First-principles data

PbF2(111) deposited on cubic CdSe(111)A, fit 4 was studied in r²SCAN+rVV10 with HSE06 band edges, where its ΔEv (film relative to the substrate) equals -2.17 eV and its ΔEc (film relative to the substrate) equals 1.87 eV. Within r²SCAN+rVV10 with HSE06 band edges, t-ZrO2(101) deposited on AgCu2PS4(010) is found to have a ΔEv (film relative to the substrate) of -2.53 eV and a ΔEc (film relative to the substrate) of 0.67 eV. Within r²SCAN+rVV10 with HSE06 band edges, La2Hf2O7(110) deposited on LiO(11-20) is found to have a ΔEv (film relative to the substrate) of -0.91 eV and a ΔEc (film relative to the substrate) of 0.63 eV. Within r²SCAN+rVV10 with HSE06 band edges, YNiSb(100) deposited on HfSe2(0001) is found to have a ΔEv (film relative to the substrate) of 0.685 eV and a ΔEc (film relative to the substrate) of 0.0868 eV. ilmenite-type CaSnO3(10-14) deposited on Si(100), fit 2 was studied in r²SCAN+rVV10 with HSE06 band edges, where its ΔEv (film relative to the substrate) equals -3.81 eV and its ΔEc (film relative to the substrate) equals -0.123 eV. Within r²SCAN+rVV10 with HSE06 band edges, rhombohedral InSe(0001) deposited on GeS(001) is found to have a ΔEv (film relative to the substrate) of -0.62 eV and a ΔEc (film relative to the substrate) of -1.19 eV. Within r²SCAN+rVV10 with HSE06 band edges, Ba4Ta2O9(0001) deposited on Cu2O(111) is found to have a ΔEv (film relative to the substrate) of -1.74 eV and a ΔEc (film relative to the substrate) of 1.91 eV. Mg2Sn(110) deposited on K2PdCl6(110) was studied in r²SCAN+rVV10 with HSE06 band edges, where its ΔEv (film relative to the substrate) equals 2.03 eV and its ΔEc (film relative to the substrate) equals -0.0624 eV. CaMg2Bi2(0001) deposited on InGaAs2(001) [zincblende (100)], fit 2 was studied in r²SCAN+rVV10 with HSE06 band edges, where its ΔEv (film relative to the substrate) equals 0.397 eV and its ΔEc (film relative to the substrate) equals 0.408 eV. Within r²SCAN+rVV10 with HSE06 band edges, In4Te3(010) deposited on zinc-blende BN(110) is found to have a ΔEv (film relative to the substrate) of 3.53 eV and a ΔEc (film relative to the substrate) of -1.80 eV. Within r²SCAN+rVV10 with HSE06 band edges, cubic PbTiO3(110) deposited on Gd2O3(110) (remark: 4f levels left out) is found to have a ΔEv (film relative to the substrate) of 1.46 eV and a ΔEc (film relative to the substrate) of -1.23 eV. CaCd2Sb2(10-11) deposited on TiO2(101) (P42/mnm), fit 4 was studied in r²SCAN+rVV10 with HSE06 band edges, where its ΔEv (film relative to the substrate) equals 3.24 eV and its ΔEc (film relative to the substrate) equals 0.445 eV. GaAs(110) deposited on K2HgO2(001) was studied in r²SCAN+rVV10 with HSE06 band edges, where its ΔEv (film relative to the substrate) equals -0.459 eV and its ΔEc (film relative to the substrate) equals -2.44 eV. t-ZrO2(001) deposited on Ba3TiS5(001) was studied in r²SCAN+rVV10 with HSE06 band edges, where its ΔEv (film relative to the substrate) equals -3.20 eV and its ΔEc (film relative to the substrate) equals 0.292 eV. Within DFT-HSE06, CuCl(110) deposited on CuInS2(110) (remark: this method missed its lab check) is found to have a ΔEv (film relative to the substrate) of 0.12 eV and a ΔEc (film relative to the substrate) of 1.28 eV. Within r²SCAN+rVV10 with HSE06 band edges, AgCu2PS4(010) deposited on CdZnTe2(100) [zincblende (110)] is found to have a ΔEv (film relative to the substrate) of -0.49 eV and a ΔEc (film relative to the substrate) of 0.47 eV. CdO(100) deposited on GaPO4(10-12) was studied in r²SCAN+rVV10 with HSE06 band edges, where its ΔEv (film relative to the substrate) equals 1.45 eV and its ΔEc (film relative to the substrate) equals -4.38 eV. Within r²SCAN+rVV10 with dielectric-dependent hybrid r²SCAN band edges, CdSiAs2(101) deposited on ZnSnP2(101), fit 2 (remark: not checked against measurements) is found to have a ΔEv (film relative to the substrate) of 0.15 eV and a ΔEc (film relative to the substrate) of -0.09 eV. BaB2Se6(001) deposited on Sm2O2S(0001) was studied in r²SCAN+rVV10 with HSE06 band edges (remark: 4f levels left out), where its ΔEv (film relative to the substrate) equals 0.60 eV and its ΔEc (film relative to the substrate) equals -0.74 eV. Within r²SCAN+rVV10 with HSE06 band edges, Ge(110) deposited on SnO2(100) is found to have a ΔEv (film relative to the substrate) of 3.33 eV and a ΔEc (film relative to the substrate) of 1.15 eV. Within r²SCAN+rVV10 with HSE06 band edges, BeO(10-10) deposited on RhF3(11-20) is found to have a ΔEv (film relative to the substrate) of -0.83 eV and a ΔEc (film relative to the substrate) of 5.56 eV. Within r²SCAN+rVV10 with HSE06 band edges, C2221 BaNb2O6(010) on Cc Cu2SiSe3(010) is found to have a ΔEv (film relative to the substrate) of -3.60 eV and a ΔEc (film relative to the substrate) of -0.67 eV. AgScO2(0001) deposited on MoSe2(0001) was studied in r²SCAN+rVV10 with HSE06 band edges, where its ΔEv (film relative to the substrate) equals 0.382 eV and its ΔEc (film relative to the substrate) equals 2.50 eV. Si(100) deposited on ZnP2(001) was studied in r²SCAN+rVV10 with HSE06 band edges, where its ΔEv (film relative to the substrate) equals 0.95 eV and its ΔEc (film relative to the substrate) equals -0.06 eV. Within r²SCAN+rVV10 with HSE06 band edges, F-43m BeSe(100) on I41/a CaWO4(001) is found to have a ΔEv (film relative to the substrate) of 3.60 eV and a ΔEc (film relative to the substrate) of 1.35 eV. Within r²SCAN+rVV10 with HSE06 band edges, I-42d ZnCN2(110) on R-3m NaErS2(0001) (remark: 4f levels left out) is found to have a ΔEv (film relative to the substrate) of -1.88 eV and a ΔEc (film relative to the substrate) of -0.10 eV. CaAl4O7(100) deposited on InGaP2(001) [zincblende (100)] was studied in r²SCAN+rVV10 with HSE06 band edges, where its ΔEv (film relative to the substrate) equals -3.04 eV and its ΔEc (film relative to the substrate) equals 1.06 eV. PrBr3(10-11) deposited on CaMg2N2(0001), fit 2 was studied in r²SCAN+rVV10 with HSE06 band edges (remark: 4f levels left out), where its ΔEv (film relative to the substrate) equals -3.65 eV and its ΔEc (film relative to the substrate) equals -2.64 eV. Within r²SCAN+rVV10 with HSE06 band edges, hexagonal MoS2(0001) deposited on SrMg2Bi2(0001) is found to have a ΔEv (film relative to the substrate) of -1.63 eV and a ΔEc (film relative to the substrate) of -0.749 eV. Within r²SCAN+rVV10 with HSE06 band edges, GaAs(110) deposited on SrMg2As2(0001) is found to have a ΔEv (film relative to the substrate) of 0.172 eV and a ΔEc (film relative to the substrate) of -0.380 eV. PbCl2(001) deposited on BaAl2O4(0001) was studied in r²SCAN+rVV10 with HSE06 band edges, where its ΔEv (film relative to the substrate) equals -0.01 eV. Within r²SCAN+rVV10 with HSE06 band edges, Pb2OClF(010) deposited on InGaAs2(001) [zincblende (100)] is found to have a ΔEv (film relative to the substrate) of -2.64 eV and a ΔEc (film relative to the substrate) of 0.14 eV.